| Crystal | Space group | Case | Theory | Result |
|---|---|---|---|---|
| AuAsS | Pca21 | P on S's site, in the growth that favours it most | r2SCAN+rVV10 with HSE06 band edges | E_f(q = 0, E_F = E_VBM) 0.94 eV; E_f(q = -1, E_F = E_VBM) 1.09 eV |
| NiAgBi4 | #123 | - | LDA | lowest zone-center optical phonon frequency (negative if imaginary) 42.74 1/cm |